Co2 O5 Rb3 (P1, No. 1) by r2SCAN+U (remark: the magnetic order is undecided) => magnetic moment 1.0 μB per formula unit
Ga1 S3 Sc4 (I4/mmm, No. 139) by r²SCAN => net magnetic moment 0.00 μB/formula unit
Ba3Pb2BiO9 (P-1) by r²SCAN => total spin moment 0.00 μB/formula unit
Na6 Nb1 P1 S8 (F-43m, No. 216) by r²SCAN => magnetic moment 0.00 μB per formula unit
Zn2Ge2As3P (C2) by r²SCAN => total spin moment per formula unit 0.00 μB
H1 Pr1 Se1 (P6₃/mmc, No. 194) by r²SCAN (remark: 4f moments left out) => total magnetic moment 0.00 μB/formula unit
Cu1 Ni1 Sc1 (I4mm, No. 107) by r²SCAN => total magnetic moment 0.00 μB per formula unit
Al3 Au1 Fe1 Mn1 (I4/mmm, No. 139) by PBEsol (remark: another spin order may be lower) => magnetic moment per formula unit 2.05 μB
Ni6 Y3 Zn5 (Immm, No. 71) by r²SCAN => net moment 0.00 μB/formula unit
Al2 Mg1 P4 Si1 (Pmc2₁, No. 26) by r2SCAN+rVV10 => net magnetic moment 0.00 μB per formula unit
Hf4 Ni9 Ti5 (P31m, No. 157) by SCAN (remark: another spin order may be lower) => total magnetic moment per formula unit 2.11 μB
Ba2 N2 Nd1 (P-3m1, No. 164) by r2SCAN+rVV10 (remark: 4f moments left out) => magnetic moment 0.00 μB/formula unit
Al5O6(BO3) (Cmc21) by r²SCAN => total spin moment per formula unit 0.00 μB
In4Sn3O12 (P-1) by HSE06 => net magnetic moment per f.u. 0.00 Bohr magnetons
RbMnAuTe2 (Cmme) by r2SCAN+rVV10 => magnetic moment 0.00 μB per formula unit
ThCr2Si2-type LaCo₂P₂ by vdW-DF-C09 (remark: other calculations of this phase find no net moment) => total spin moment 1.01 μB per formula unit